The (110) surface of MnRh2Al (Fm-3m) (film 6.3 angstroms in thickness) was studied in r²SCAN, where its mean nearest-neighbour (NN) spacing equals 2.549 Å, its height difference between the highest and lowest nuclei in the film equals 4.436 Å and its shortest interatomic distance d_min equals 2.505 Å.
Ir2Ni3 (I4/mmm) was studied in PBEsol (remark: doubtful), where its mean nearest-neighbour (NN) spacing equals 2.519 Å and its lattice parameter c equals 17.28 Å.
Within r²SCAN, Zr2Se (P6_3/mmc) (+1.5% biaxial strain in (11-20), no Poisson relaxation) is found to have a mean nearest-neighbour (NN) spacing of 2.804 Å, a minimum first-shell distance around Zr of 2.804 Å and a distance from zirconium to the furthest atom in its first coordination sphere of 2.811 Å.
The (100) surface of FeCo2Pt (I-4m2) (film 5.4 angstroms in thickness) was studied in r²SCAN, where its mean nearest-neighbour (NN) spacing equals 2.527 Å, its height difference between the highest and lowest nuclei in the film equals 3.743 Å and its shortest interatomic distance d_min equals 2.459 Å.
Mg6NiPtPd4 (I4/mmm) (+1.6% uniaxial strain along [001], other dimensions held) was studied in r²SCAN, where its mean nearest-neighbour (NN) spacing equals 2.724 Å, its minimum first-shell distance around Pt equals 2.704 Å and its distance from platinum to the furthest atom in its first coordination sphere equals 3.011 Å.
Within r²SCAN, SrNbNO2 (P4mm) (+1.5% [100]/[001] shear strain) is found to have a mean nearest-neighbour (NN) spacing of 2.048 Å, a minimum first-shell distance around N of 1.800 Å and a distance from nitrogen to the furthest atom in its first coordination sphere of 1.800 Å.
Within r²SCAN, moncheite (PtTe2) (+1.5% [1-100]/[11-20] shear strain) is found to have a mean nearest-neighbour (NN) spacing of 2.700 Å, a minimum first-shell distance around Pt of 2.700 Å and a distance from platinum to the furthest atom in its first coordination sphere of 2.713 Å.
Within r²SCAN, MoAl (Cmmm) (on the lattice of NbAl) is found to have a mean nearest-neighbour (NN) spacing of 2.818 Å and an average distance from the Mo site to its 12 nearest neighbors of 2.874 Å.